- monoclinic C2F4 in P2_1/c: DFT (LDA) unit cell volume (Z = 2) 124.1 Å³
- tetragonal Pb2Tm2Ca4CO in P4/mmm: revTPSS unit cell volume 227.6 Å³, number of formula units Z 1, volume per atom 22.76 Å³
- HfCu3 in Pm-3m: DFT (r2SCAN) cell volume 57.69 Å³, number of formula units Z 1, volume per atom 14.42 Å³
- trigonal MgSr2RaSi2O8 in P-3m1: DFT (r2SCAN) cell volume V (14 atoms) 187.0 Å³